Calculated properties

PbBi₂O₆ (P-31m) was studied in WC, where its cell volume V equals 146.4 Å³, its number of formula units Z equals 1 and its volume per atom equals 16.27 Å³. Mn₅Pt₃Sb₄ (P-43m) was studied in PBE, where its cell volume V equals 234.8 Å³ and its number of atoms in the cell equals 12. Within r²SCAN, FeIr3Al2 (P-3m1) is found to have a cell volume V (Z = 1) of 80.86 Å³. TiAl3-type VPt₃ was studied in PBEsol, where its cell volume V equals 115.2 Å³, its number of formula units Z equals 2 and its volume per atom equals 14.39 Å³. In₂Ga₃AlP₆ (Cm) was studied in PET-OMat-S (machine-learned potential), where its cell volume V equals 542.9 Å³, its number of atoms in the cell equals 24 and its volume per atom equals 22.62 Å³. AgCdSbSe4 (I-4) was studied in r2SCAN+rVV10, where its cell volume V (14 atoms) equals 381.2 Å³. Within r2SCAN+rVV10, BaCaO₂ (Pnma) is found to have a cell volume V (16 atoms) of 278.1 Å³. Within r2SCAN+D4, YAB (YAl₃(BO₃)₄) (R32) is found to have a cell volume V (hexagonal axes, Z = 3) of 535.8 Å³. Re5Ga (Cmmm) was studied in MACE-MPA-0 (machine-learned potential), where its cell volume V equals 180.6 Å³ and its number of formula units Z equals 2. In3BN4 (P-43m) was studied in PET-OMat-S (machine-learned potential), where its cell volume V equals 102.6 Å³ and its number of atoms in the cell equals 8. Within r²SCAN, AlIn₂Ga₃Sb₆ (P31m) is found to have a cell volume V (Z = 1) of 372.0 Å³. AgCuO (Cmme) was studied in PBEsol, where its cell volume V (Z = 4) equals 175.6 Å³. Within SevenNet-0+D3(BJ) (machine-learned potential), ramsdellite MnO₂ (Pnma) (remark: not the ground state; doubtful: it relaxed to a cell whose proportions differ from the given one's by over 8%) is found to have a cell volume V (12 atoms) of 122.9 Å³. Within MACE-MPA-0 (machine-learned potential), inverse perovskite Ba3PbO (Pm-3m) is found to have a cell volume V of 169.5 Å³ and a number of formula units Z of 1. Ba₄Zr₄Al₁₄Te (P2/m) was studied in PBEsol, where its cell volume V (23 atoms) equals 612.9 Å³. CsTiO₂ (P1) was studied in HSE06, where its cell volume V equals 313.4 Å³ and its number of atoms in the cell equals 16. Ti₂Pt (I4/mmm) was studied in LDA, where its cell volume V equals 90.80 Å³, its number of atoms in the cell equals 6 and its volume per atom equals 15.13 Å³. Within r²SCAN, La₂TiCuAs₂O₂ (P-4m2) is found to have a cell volume V (Z = 1) of 151.6 Å³. Within PBEsol, BaZnOS (P63mc) is found to have a cell volume V of 166.7 Å³, a number of formula units Z of 2 and a volume per atom of 20.84 Å³. Li₂Mg₅Ni₃O₁₀ (P-1) was studied in r²SCAN, where its cell volume V equals 177.8 Å³ and its number of formula units Z equals 1. Within r²SCAN, SrAlSbO₄ (P-1) is found to have a cell volume V (Z = 4) of 417.5 Å³ and a volume per atom of 14.91 Å³. Within HSE06, CaY₂O₄ (Pnma) is found to have a cell volume V of 387.0 Å³ and a number of formula units Z of 4. Within vdW-DF-cx, ZrIBr₂ (Ama2) is found to have a cell volume V (16 atoms) of 499.7 Å³. Ac₄Si₂AsO₈Br (P2₁/m) was studied in r2SCAN+rVV10, where its cell volume V (32 atoms) equals 558.7 Å³.